According to r2SCAN, Y3MgCuAu2In2 (Amm2) has a unit cell volume of 397.4 Å³ and a number of atoms in the cell of 18. At the r2SCAN level, Ru2InSn (P4/mmm) shows a unit cell volume of 65.48 Å³ and a number of formula units Z of 1. At the r2SCAN+U level, TiV2O6 (P2/c) shows a unit cell volume of 838.1 Å³, a number of atoms in the cell of 72 and a volume per atom of 11.64 Å³. At the OFR2 level, In3As2Sb (P-3m1) shows a unit cell volume of 144.9 Å³ and a number of formula units Z of 1. At the PBE level, NaSCN (Pnma) shows a unit cell volume of 320.6 Å³, a number of formula units Z of 4 and a volume per atom of 20.04 Å³. According to r2SCAN+rVV10, C12H9Br2O4P (Pc) has a unit cell volume (Z = 2) of 647.9 Å³ and a volume per atom of 11.57 Å³. According to r2SCAN, HfTi7S8 (P-6m2) has a unit cell volume (16 atoms) of 242.8 Å³. According to MACE-MPA-0 (machine-learned potential), RuFeP4 (P2/m) has a unit cell volume (6 atoms) of 82.34 Å³. At the r2SCAN level, Zr2FeAl3 (P63/mmc) shows a unit cell volume (12 atoms) of 203.8 Å³. At the PBEsol level, In2BN3 (P3m1) shows a unit cell volume (Z = 2) of 146.9 Å³ and a volume per atom of 12.24 Å³. At the HSE06 level, TaTi2 (Fd-3m) shows a unit cell volume of 419.1 Å³ and a number of formula units Z of 8. At the PBEsol level, NiCu5 (Cmmm) shows a unit cell volume of 132.9 Å³ and a number of atoms in the cell of 12.